Computed values

* Ho$_4$Ga$_2$AlSi$_2$ (space group #12): r2SCAN meta-GGA volume of the unit cell (36 atoms) 765.4 Å³
* 1T-niobium diselenide: rev-vdW-DF2 volume of the unit cell (Z = 1) 64.83 Å³
* Ir$_4$Ag$_3$ (space group #139): r2SCAN meta-GGA volume of the unit cell 217.4 Å³, number of atoms in the cell 14
* AgAsS (space group #62): DFT (PBEsol) volume of the unit cell (Z = 4) 272.7 Å³, volume per atom 22.73 Å³
* HfAgSiAs (space group #129): SOGGA volume of the unit cell 135.1 Å³, number of formula units Z 2
* CuAuAg$_4$ (space group #12): r2SCAN+SOC volume of the unit cell 196.6 Å³, number of formula units Z 2
* Zr$_3$Ir$_2$RhAl$_3$ (space group #189): r2SCAN meta-GGA volume of the unit cell 155.4 Å³, number of atoms in the cell 9
* Ca$_2$Gd$_2$O$_5$ (space group #63): r2SCAN meta-GGA volume of the unit cell 525.6 Å³, number of formula units Z 4, volume per atom 14.60 Å³
* ZrMn$_2$P$_2$ (space group #139): MACE-MPA-0 (machine-learned potential) (remark: doubtful: it relaxed to a cell whose proportions differ from the given one's by over 8%) volume of the unit cell (Z = 2) 132.8 Å³
* Zn$_2$SnSiO$_6$ (space group #146): SevenNet-l3i5+D3(BJ) (machine-learned potential) volume of the unit cell (hexagonal axes, 30 atoms) 300.3 Å³
* alpha-germanium monosulfide: r2SCAN+rVV10 volume of the unit cell 168.6 Å³, number of formula units Z 4
* C54 titanium digermanide (space group #70): r2SCAN meta-GGA volume of the unit cell (24 atoms) 379.7 Å³
* MoW3S8 (space group R3m): PBE+D3(BJ) volume of the unit cell (hexagonal axes) 623.6 Å³, number of formula units Z 3
* La$_2$Rh$_2$In (space group #64): DFT (PBEsol) volume of the unit cell (20 atoms) 454.2 Å³, volume per atom 22.71 Å³
* FeGa$_2$Al$_6$ (space group #189): WC volume of the unit cell (Z = 1) 141.1 Å³
* CuAgZnSiTe$_4$ (space group #82): SOGGA volume of the unit cell (Z = 2) 434.2 Å³